Computed values

* TaFe2Ca2N5 [No. 1]: r2SCAN unit cell volume 118.2 Å³, number of atoms in the cell 10, volume per atom 11.82 Å³
* Cu2NI [No. 187]: PBEsol unit cell volume (12 atoms) 213.1 Å³
* CdGe2S4 [No. 82]: r²SCAN+rVV10 unit cell volume 318.5 Å³, number of atoms in the cell 14, volume per atom 22.75 Å³
* WSn22EuO48 [No. 35]: r2SCAN unit cell volume 1768 Å³, number of atoms in the cell 144
* InGd2CaS [No. 123]: SevenNet-0 (machine-learned potential) (remark: not the ground state) unit cell volume 147.6 Å³, number of atoms in the cell 5, volume per atom 29.51 Å³
* carobbiite (KF): r2SCAN unit cell volume 150.4 Å³, number of atoms in the cell 8
* TlAsTe2 [No. 160]: HSE06 unit cell volume (hexagonal axes) 371.7 Å³, number of formula units Z 3
* ZnCuOS [No. 156]: MACE-MPA-0 (machine-learned potential) unit cell volume 60.73 Å³, number of formula units Z 1
* Ir: RPBE unit cell volume 58.69 Å³, number of atoms in the cell 4, volume per atom 14.67 Å³
* CuW [No. 123]: PBEsol unit cell volume 27.22 Å³, number of formula units Z 1, volume per atom 13.61 Å³
* ZrSn2Se5Te [No. 156]: rev-vdW-DF2 unit cell volume (9 atoms) 242.1 Å³
* PtCo3Fe4 [No. 65]: PBE unit cell volume (16 atoms) 194.6 Å³
* CaCu2Al [P63/mmc]: r2SCAN unit cell volume 154.2 Å³, number of formula units Z 2
* ZnHg2MgTe4 [No. 160]: r2SCAN unit cell volume (hexagonal axes) 798.5 Å³, number of formula units Z 3, volume per atom 33.27 Å³
* MgSiAsP [I212121]: optB86b-vdW unit cell volume 356.6 Å³, number of formula units Z 4
* Heusler-type Mn3Si: PET-OMat-S (machine-learned potential) unit cell volume 177.4 Å³, number of atoms in the cell 16
* C4H10CaN2O10 [No. 15]: r²SCAN+rVV10 unit cell volume (108 atoms) 976.3 Å³
* TiRb2Sb2 [No. 72]: PET-OMat-S (machine-learned potential) unit cell volume (20 atoms) 832.5 Å³
* ScNaS2 [No. 227]: r2SCAN unit cell volume (Z = 16) 1270 Å³
* Rh2PaLu [No. 38]: r2SCAN unit cell volume (Z = 2) 161.0 Å³
* MgSc2GeP4 [No. 6]: r²SCAN+rVV10 unit cell volume 1608 Å³, number of formula units Z 10
* LaGeNbSe5 [P-1]: r²SCAN+rVV10 unit cell volume 1654 Å³, number of atoms in the cell 64
* AgAuClBr [P3m1]: PBEsol unit cell volume 106.7 Å³, number of formula units Z 1, volume per atom 26.67 Å³
* CuZr2Sb3 [P-4m2]: r²SCAN+rVV10 unit cell volume 132.0 Å³, number of formula units Z 1
* hexagonal BiNa3 [No. 194]: optB88-vdW unit cell volume 248.0 Å³, number of atoms in the cell 8
* HfS3 [No. 11]: rVV10 unit cell volume (8 atoms) 168.1 Å³, volume per atom 21.02 Å³
* ZnIrMg [No. 74]: PET-OMat-S (machine-learned potential) unit cell volume 193.7 Å³, number of atoms in the cell 12
* HfCs2ClBr5 [No. 107]: rev-vdW-DF2 unit cell volume (18 atoms) 616.5 Å³, volume per atom 34.25 Å³
* SnAu2BaSb [No. 119]: PET-OMAD-S (machine-learned potential) unit cell volume 259.4 Å³, number of formula units Z 2
* MoTaN2 [No. 187]: r2SCAN unit cell volume 41.80 Å³, number of formula units Z 1
* SnAgRhHf [No. 216]: MS1 unit cell volume 281.3 Å³, number of formula units Z 4
* In2NP [R3m]: PBE unit cell volume (hexagonal axes, Z = 6) 502.8 Å³, volume per atom 20.95 Å³